DFT results

Calculations on the barium lanthanum cobalt oxide BaLaCoO4 (Cm) with r²SCAN+U yield an elastic constant C44 of 64.0 GPa, an elastic constant C55 of 64.4 GPa, an elastic constant C66 of 64.2 GPa, an elastic constant C15 of 0.0 GPa, an elastic constant C25 of -1.4 GPa and an elastic constant C35 of 0.8 GPa.
With r²SCAN+rVV10, we obtain for TiF4 (P21/c) an elastic constant C11 of 35.6 GPa, an elastic constant C12 of 15.5 GPa, an elastic constant C13 of 11.2 GPa, an elastic constant C22 of 77.4 GPa, an elastic constant C23 of 22.9 GPa and an elastic constant C33 of 73.7 GPa.
Calculations on Ti2Ni-type Hf2Rh with DFT (r2SCAN) yield an elastic constant C11 of 223 GPa, an elastic constant C12 of 117 GPa and an elastic constant C44 of 49.8 GPa.
Calculations on the yttrium ruthenium silicide YRu3Si2 (P6/mmm) with DFT (r2SCAN) yield an elastic constant C11 of 289 GPa, an elastic constant C12 of 121 GPa, an elastic constant C13 of 157 GPa, an elastic constant C33 of 315 GPa and an elastic constant C44 of 108 GPa.
Calculations on the lanthanum manganese fluoride LaMnF5 (C2/c) with r²SCAN+U yield an elastic constant C46 of -9.2 GPa.
With DFT (r2SCAN), we obtain for the chromium arsenide Cr2As3 (C2/m) an elastic constant C46 of -11.8 GPa.
Calculations on the potassium manganese telluride K6MnTe4 (P63mc) with r²SCAN+rVV10 yield an elastic constant C11 of 33.4 GPa, an elastic constant C12 of 14.3 GPa, an elastic constant C13 of 13.1 GPa, an elastic constant C33 of 17.4 GPa and an elastic constant C44 of 9.0 GPa.
With DFT (r2SCAN), we obtain for the Ti-Au-Al compound Ti4Au3Al2 (C2/m) an elastic constant C44 of 37.2 GPa, an elastic constant C55 of 81.7 GPa, an elastic constant C66 of 91.1 GPa, an elastic constant C15 of -12.2 GPa, an elastic constant C25 of -7.7 GPa and an elastic constant C35 of -23.4 GPa.
With DFT (r2SCAN), we obtain for the Sm-Zn compound SmZn3 (Pnma) an elastic constant C11 of 98.4 GPa, an elastic constant C12 of 58.2 GPa, an elastic constant C13 of 58.1 GPa, an elastic constant C22 of 142 GPa, an elastic constant C23 of 40.8 GPa and an elastic constant C33 of 127 GPa.
Calculations on the cobalt rhodium selenide CoRh2Se4 (C2/m) with DFT (r2SCAN) yield an elastic constant C11 of 112 GPa, an elastic constant C12 of 43.2 GPa, an elastic constant C13 of 56.0 GPa, an elastic constant C22 of 177 GPa, an elastic constant C23 of 81.9 GPa and an elastic constant C33 of 138 GPa.
Calculations on the Sr-Au-Al compound SrAu2Al2 (P4/nmm) with DFT (r2SCAN) yield an elastic constant C11 of 132 GPa, an elastic constant C12 of 39.9 GPa, an elastic constant C13 of 70.2 GPa, an elastic constant C33 of 115 GPa, an elastic constant C44 of 32.8 GPa and an elastic constant C66 of 24.1 GPa.
With DFT (r2SCAN), we obtain for LaPt3 (R-3m) an elastic constant C11 of 263 GPa, an elastic constant C12 of 140 GPa, an elastic constant C13 of 119 GPa, an elastic constant C33 of 259 GPa, an elastic constant C44 of 46.6 GPa and an elastic constant C14 of 7.8 GPa.
With r²SCAN+rVV10, we obtain for C16H14BN6Tl (P21) an elastic constant C46 of 1.7 GPa.
With r²SCAN+rVV10, we obtain for the gold gallium telluride Au2GaTe3 (Cc) an elastic constant C46 of -5.0 GPa.
With DFT (r2SCAN), we obtain for GeLi3NaO4 (I41/a) an elastic constant C16 of -6.0 GPa.
Calculations on the Rh-Al compound RhAl3 (P63/mmc) with DFT (r2SCAN) yield an elastic constant C11 of 260 GPa, an elastic constant C12 of 153 GPa, an elastic constant C13 of 46.8 GPa, an elastic constant C33 of 322 GPa and an elastic constant C44 of 58.6 GPa.